Task: estimate the r2SCAN+SOC result for electrons in ScPS4 (space group P-1).
Answer: S (900 K, doping 1e+18 cm⁻³) -705 μV K⁻¹, S (900 K, doping 1e+19 cm⁻³) -507 μV K⁻¹, S (900 K, doping 1e+20 cm⁻³) -309 μV K⁻¹ and S (900 K, doping 1e+21 cm⁻³) -122 μV K⁻¹

Q: What does HSE06+SOC give for holes in RhPS4 (space group P-1)?
A: The S (900 K, doping 1e+18 cm⁻³) is 776 μV K⁻¹, the S (900 K, doping 1e+19 cm⁻³) is 577 μV K⁻¹, the S (900 K, doping 1e+20 cm⁻³) is 379 μV K⁻¹ and the S (900 K, doping 1e+21 cm⁻³) is 184 μV K⁻¹.

Task: estimate the HSE06+SOC result for n-type carriers in Ga4As3P (space group P-43m, cubic).
Answer: S (900 K, doping 1e+18 cm⁻³) -547 μV K⁻¹, S (900 K, doping 1e+19 cm⁻³) -370 μV K⁻¹, S (900 K, doping 1e+20 cm⁻³) -238 μV K⁻¹ and S (900 K, doping 1e+21 cm⁻³) -114 μV K⁻¹

Task: estimate the HSE06+SOC result for holes in In3AsTeSe2 (space group Cm).
Answer: S (900 K, doping 1e+18 cm⁻³) 648 μV K⁻¹, S (900 K, doping 1e+19 cm⁻³) 459 μV K⁻¹, S (900 K, doping 1e+20 cm⁻³) 264 μV K⁻¹ and S (900 K, doping 1e+21 cm⁻³) 85 μV K⁻¹

Task: estimate the HSE06+SOC result for free holes in Mg14CdZnO16 (space group Pmmm, orthorhombic).
Answer: S (900 K, doping 1e+18 cm⁻³) 619 μV K⁻¹, S (900 K, doping 1e+19 cm⁻³) 420 μV K⁻¹, S (900 K, doping 1e+20 cm⁻³) 222 μV K⁻¹ and S (900 K, doping 1e+21 cm⁻³) 43 μV K⁻¹

Task: estimate the r2SCAN+SOC result for n-type carriers in Zr2TlC (space group P6_3/mmc, hexagonal) (remark: The undoped crystal's own electrons and holes change the coefficient by 10 μV/K or more up to 10²¹ per cm³ at 300 K, up to 10²¹ at 600 K and up to 10²¹ at 900 K, and the second set's often at heavier doping and lower temperature too. Those values, of which some even have their sign reversed, hang on the overlap, and on giving electrons and holes the same relaxation time. r2SCAN can close a real gap. HSE06 gives these bands no gap).
Answer: S (900 K, doping 1e+18 cm⁻³) 20 μV K⁻¹, S (900 K, doping 1e+19 cm⁻³) 20 μV K⁻¹, S (900 K, doping 1e+20 cm⁻³) 20 μV K⁻¹ and S (900 K, doping 1e+21 cm⁻³) 19 μV K⁻¹

Q: What does HSE06+SOC give for n-type carriers in BiMg2ScO6 (space group R3, rhombohedral)?
A: The S (900 K, doping 1e+18 cm⁻³) is -584 μV K⁻¹, the S (900 K, doping 1e+19 cm⁻³) is -388 μV K⁻¹, the S (900 K, doping 1e+20 cm⁻³) is -203 μV K⁻¹ and the S (900 K, doping 1e+21 cm⁻³) is -85 μV K⁻¹.

Task: estimate the r2SCAN+SOC result for free holes in NaYMgWO6 (space group P2_1, monoclinic) (remark: The holes are so heavy that they may hop rather than move in bands, which the calculation assumes).
Answer: S (900 K, doping 1e+18 cm⁻³) 874 μV K⁻¹, S (900 K, doping 1e+19 cm⁻³) 676 μV K⁻¹, S (900 K, doping 1e+20 cm⁻³) 477 μV K⁻¹ and S (900 K, doping 1e+21 cm⁻³) 279 μV K⁻¹

Q: What does r2SCAN+SOC give for free holes in LaInO3 (space group Imma, orthorhombic)?
A: The S (900 K, doping 1e+18 cm⁻³) is 794 μV K⁻¹, the S (900 K, doping 1e+19 cm⁻³) is 596 μV K⁻¹, the S (900 K, doping 1e+20 cm⁻³) is 399 μV K⁻¹ and the S (900 K, doping 1e+21 cm⁻³) is 213 μV K⁻¹.

Q: What does r2SCAN+SOC give for free holes in 3R-MoSeS (space group R3m, rhombohedral) (remark: The undoped crystal's own electrons and holes change the coefficient by 10 μV/K or more up to 10¹⁸ per cm³ at 900 K, and the second set's often at heavier doping and lower temperature too. Those values hang on the gap, and on giving electrons and holes the same relaxation time. r2SCAN usually makes a gap too narrow. HSE06 gives these bands a gap of 1.33 eV)?
A: The S (900 K, doping 1e+18 cm⁻³) is 324 μV K⁻¹, the S (900 K, doping 1e+19 cm⁻³) is 411 μV K⁻¹, the S (900 K, doping 1e+20 cm⁻³) is 226 μV K⁻¹ and the S (900 K, doping 1e+21 cm⁻³) is 84 μV K⁻¹.

Task: estimate the r2SCAN+SOC result for free holes in half-Heusler TiIrAs (remark: The undoped crystal's own electrons and holes change the coefficient by 10 μV/K or more up to 10¹⁸ per cm³ at 900 K, and the second set's often at heavier doping and lower temperature too. Those values hang on the gap, and on giving electrons and holes the same relaxation time. r2SCAN usually makes a gap too narrow. HSE06 gives these bands a gap of 1.42 eV).
Answer: S (900 K, doping 1e+18 cm⁻³) 429 μV K⁻¹, S (900 K, doping 1e+19 cm⁻³) 512 μV K⁻¹, S (900 K, doping 1e+20 cm⁻³) 325 μV K⁻¹ and S (900 K, doping 1e+21 cm⁻³) 171 μV K⁻¹

Task: estimate the HSE06+SOC result for n-type carriers in Y4Te3Se2S2 (space group C2/m, monoclinic).
Answer: S (900 K, doping 1e+18 cm⁻³) -697 μV K⁻¹, S (900 K, doping 1e+19 cm⁻³) -500 μV K⁻¹, S (900 K, doping 1e+20 cm⁻³) -306 μV K⁻¹ and S (900 K, doping 1e+21 cm⁻³) -122 μV K⁻¹

Task: estimate the r2SCAN+SOC result for free holes in Ag2HgGeTe3S (space group Cm, monoclinic) (remark: The undoped crystal's own electrons and holes change the coefficient by 10 μV/K or more up to 10¹⁹ per cm³ at 600 K and up to 10²⁰ at 900 K, and the second set's often at heavier doping and lower temperature too. Those values, of which some even have their sign reversed, hang on the gap, and on giving electrons and holes the same relaxation time. r2SCAN usually makes a gap too narrow. HSE06 gives these bands a gap of 0.62 eV).
Answer: S (900 K, doping 1e+18 cm⁻³) -123 μV K⁻¹, S (900 K, doping 1e+19 cm⁻³) 36 μV K⁻¹, S (900 K, doping 1e+20 cm⁻³) 255 μV K⁻¹ and S (900 K, doping 1e+21 cm⁻³) 124 μV K⁻¹

Q: What does r2SCAN+SOC give for electrons in Y4Al4O11 (space group P1)?
A: The S (900 K, doping 1e+18 cm⁻³) is -741 μV K⁻¹, the S (900 K, doping 1e+19 cm⁻³) is -543 μV K⁻¹, the S (900 K, doping 1e+20 cm⁻³) is -346 μV K⁻¹ and the S (900 K, doping 1e+21 cm⁻³) is -155 μV K⁻¹.

Task: estimate the r2SCAN+SOC result for electrons in GeP7 (space group P21/c) (remark: The undoped crystal's own electrons and holes change the coefficient by 10 μV/K or more up to 10¹⁹ per cm³ at 900 K, and the second set's often at heavier doping and lower temperature too. Those values hang on the gap, and on giving electrons and holes the same relaxation time. r2SCAN usually makes a gap too narrow. HSE06 gives these bands a gap of 1.12 eV).
Answer: S (900 K, doping 1e+18 cm⁻³) -94 μV K⁻¹, S (900 K, doping 1e+19 cm⁻³) -476 μV K⁻¹, S (900 K, doping 1e+20 cm⁻³) -318 μV K⁻¹ and S (900 K, doping 1e+21 cm⁻³) -138 μV K⁻¹

Task: estimate the HSE06+SOC result for n-type carriers in CaAgBiF6 (space group P4_2nm, tetragonal) (remark: The electrons are so heavy that they may hop rather than move in bands, which the calculation assumes).
Answer: S (900 K, doping 1e+18 cm⁻³) -810 μV K⁻¹, S (900 K, doping 1e+19 cm⁻³) -612 μV K⁻¹, S (900 K, doping 1e+20 cm⁻³) -413 μV K⁻¹ and S (900 K, doping 1e+21 cm⁻³) -210 μV K⁻¹

Q: What does r2SCAN+SOC give for n-type carriers in TlDyS2 (space group R-3m, rhombohedral)?
A: The S (900 K, doping 1e+18 cm⁻³) is -759 μV K⁻¹, the S (900 K, doping 1e+19 cm⁻³) is -561 μV K⁻¹, the S (900 K, doping 1e+20 cm⁻³) is -364 μV K⁻¹ and the S (900 K, doping 1e+21 cm⁻³) is -179 μV K⁻¹.

Q: What does r2SCAN+SOC give for n-type carriers in Ag5BiSe4 (space group Immm, orthorhombic) (remark: The undoped crystal's own electrons and holes change the coefficient by 10 μV/K or more up to 10¹⁹ per cm³ at 300 K, up to 10²⁰ at 600 K and up to 10²⁰ at 900 K, and the second set's often at heavier doping and lower temperature too. Those values hang on the gap, and on giving electrons and holes the same relaxation time. r2SCAN usually makes a gap too narrow. HSE06 gives these bands a gap of 0.43 eV)?
A: The S (900 K, doping 1e+18 cm⁻³) is -20 μV K⁻¹, the S (900 K, doping 1e+19 cm⁻³) is -30 μV K⁻¹, the S (900 K, doping 1e+20 cm⁻³) is -105 μV K⁻¹ and the S (900 K, doping 1e+21 cm⁻³) is -89 μV K⁻¹.

Task: estimate the HSE06+SOC result for free holes in safflorite (CoAs2) (space group Pnnm, orthorhombic).
Answer: S (900 K, doping 1e+18 cm⁻³) -4 μV K⁻¹, S (900 K, doping 1e+19 cm⁻³) -4 μV K⁻¹, S (900 K, doping 1e+20 cm⁻³) -4 μV K⁻¹ and S (900 K, doping 1e+21 cm⁻³) -1 μV K⁻¹

Q: What does r2SCAN+SOC give for n-type carriers in Ti3O3N2 (space group Cmcm, orthorhombic)?
A: The S (900 K, doping 1e+18 cm⁻³) is -730 μV K⁻¹, the S (900 K, doping 1e+19 cm⁻³) is -532 μV K⁻¹, the S (900 K, doping 1e+20 cm⁻³) is -336 μV K⁻¹ and the S (900 K, doping 1e+21 cm⁻³) is -151 μV K⁻¹.

Task: estimate the HSE06+SOC result for n-type carriers in ScZrTaO6 (space group P4_2nm, tetragonal).
Answer: S (900 K, doping 1e+18 cm⁻³) -805 μV K⁻¹, S (900 K, doping 1e+19 cm⁻³) -606 μV K⁻¹, S (900 K, doping 1e+20 cm⁻³) -408 μV K⁻¹ and S (900 K, doping 1e+21 cm⁻³) -212 μV K⁻¹

Q: What does HSE06+SOC give for free holes in MgS (space group R3m, rhombohedral)?
A: The S (900 K, doping 1e+18 cm⁻³) is 816 μV K⁻¹, the S (900 K, doping 1e+19 cm⁻³) is 617 μV K⁻¹, the S (900 K, doping 1e+20 cm⁻³) is 420 μV K⁻¹ and the S (900 K, doping 1e+21 cm⁻³) is 234 μV K⁻¹.

Task: estimate the r2SCAN+SOC result for free holes in AgNbO3 (space group Cmcm, orthorhombic) (remark: The undoped crystal's own electrons and holes change the coefficient by 10 μV/K or more up to 10¹⁸ per cm³ at 900 K, and the second set's often at heavier doping and lower temperature too. Those values hang on the gap, and on giving electrons and holes the same relaxation time. r2SCAN usually makes a gap too narrow. HSE06 gives these bands a gap of 2.36 eV).
Answer: S (900 K, doping 1e+18 cm⁻³) 649 μV K⁻¹, S (900 K, doping 1e+19 cm⁻³) 664 μV K⁻¹, S (900 K, doping 1e+20 cm⁻³) 469 μV K⁻¹ and S (900 K, doping 1e+21 cm⁻³) 276 μV K⁻¹

Task: estimate the r2SCAN+SOC result for n-type carriers in Cs3TbF6 (space group Fm-3m, cubic).
Answer: S (900 K, doping 1e+18 cm⁻³) -543 μV K⁻¹, S (900 K, doping 1e+19 cm⁻³) -346 μV K⁻¹ and S (900 K, doping 1e+20 cm⁻³) -163 μV K⁻¹

Q: What does HSE06+SOC give for electrons in LaH3 (space group Fm-3m)?
A: The S (900 K, doping 1e+18 cm⁻³) is -11 μV K⁻¹, the S (900 K, doping 1e+19 cm⁻³) is -72 μV K⁻¹, the S (900 K, doping 1e+20 cm⁻³) is -308 μV K⁻¹ and the S (900 K, doping 1e+21 cm⁻³) is -194 μV K⁻¹.

Task: estimate the r2SCAN+SOC result for n-type carriers in SrZrSe3 (space group Pnma, orthorhombic) (remark: The undoped crystal's own electrons and holes change the coefficient by 10 μV/K or more up to 10¹⁹ per cm³ at 600 K and up to 10¹⁹ at 900 K, and the second set's often at heavier doping and lower temperature too. Those values hang on the gap, and on giving electrons and holes the same relaxation time. r2SCAN usually makes a gap too narrow. HSE06 gives these bands a gap of 0.69 eV).
Answer: S (900 K, doping 1e+18 cm⁻³) -17 μV K⁻¹, S (900 K, doping 1e+19 cm⁻³) -193 μV K⁻¹, S (900 K, doping 1e+20 cm⁻³) -206 μV K⁻¹ and S (900 K, doping 1e+21 cm⁻³) -61 μV K⁻¹

Q: What does HSE06+SOC give for holes in PbTi2O5 (space group Pmmn)?
A: The S (900 K, doping 1e+18 cm⁻³) is 753 μV K⁻¹, the S (900 K, doping 1e+19 cm⁻³) is 555 μV K⁻¹, the S (900 K, doping 1e+20 cm⁻³) is 358 μV K⁻¹ and the S (900 K, doping 1e+21 cm⁻³) is 169 μV K⁻¹.

Q: What does HSE06+SOC give for free holes in Sr7Sn(BO3)6 (space group R-3, rhombohedral) (remark: The holes are so heavy that they may hop rather than move in bands, which the calculation assumes)?
A: The S (900 K, doping 1e+18 cm⁻³) is 867 μV K⁻¹, the S (900 K, doping 1e+19 cm⁻³) is 669 μV K⁻¹, the S (900 K, doping 1e+20 cm⁻³) is 471 μV K⁻¹ and the S (900 K, doping 1e+21 cm⁻³) is 272 μV K⁻¹.

Q: What does HSE06+SOC give for free holes in HfRuIrAl (space group F-43m, cubic)?
A: The S (900 K, doping 1e+18 cm⁻³) is 57 μV K⁻¹, the S (900 K, doping 1e+19 cm⁻³) is 205 μV K⁻¹ and the S (900 K, doping 1e+20 cm⁻³) is 146 μV K⁻¹.

Task: estimate the r2SCAN+SOC result for free holes in Al2SiO (space group I-42d, tetragonal) (remark: The undoped crystal's own electrons and holes change the coefficient by 10 μV/K or more up to 10²⁰ per cm³ at 300 K, up to 10²¹ at 600 K and up to 10²¹ at 900 K, and the second set's often at heavier doping and lower temperature too. Those values hang on the overlap, and on giving electrons and holes the same relaxation time. r2SCAN can close a real gap. HSE06 gives these bands no gap).
Answer: S (900 K, doping 1e+18 cm⁻³) 27 μV K⁻¹, S (900 K, doping 1e+19 cm⁻³) 29 μV K⁻¹, S (900 K, doping 1e+20 cm⁻³) 38 μV K⁻¹ and S (900 K, doping 1e+21 cm⁻³) 65 μV K⁻¹

Q: What does r2SCAN+SOC give for holes in RbSmO2 (space group R-3m)?
A: The S (900 K, doping 1e+18 cm⁻³) is 916 μV K⁻¹, the S (900 K, doping 1e+19 cm⁻³) is 718 μV K⁻¹, the S (900 K, doping 1e+20 cm⁻³) is 519 μV K⁻¹ and the S (900 K, doping 1e+21 cm⁻³) is 322 μV K⁻¹.

Q: What does r2SCAN+SOC give for n-type carriers in Sb8Se3S9 (space group P-1, triclinic)?
A: The S (900 K, doping 1e+18 cm⁻³) is -632 μV K⁻¹, the S (900 K, doping 1e+19 cm⁻³) is -437 μV K⁻¹, the S (900 K, doping 1e+20 cm⁻³) is -240 μV K⁻¹ and the S (900 K, doping 1e+21 cm⁻³) is -59 μV K⁻¹.